When PaNiCa2O6 (C2/m) is calculated with r2SCAN+U, the EFG Vzz (Ca) is -1.97 ×10²¹ V/m², the EFG asymmetry (Ca) is 0.51, the magnitude of the Ca quadrupole coupling constant is 1.94 MHz, the Ca NQR frequency ν_NQR (highest line) is 0.405 MHz, the EFG Vzz (Ni) is -0.22 ×10²¹ V/m² and the EFG asymmetry (Ni) is 0.54. When CoNi2Sn4 (C2/m) is calculated with r2SCAN, the average Bader volume of Co is 14.1 Å^3, the average Bader volume of Ni is 13.5 Å^3 and the average Bader volume of Sn is 20.6 Å^3.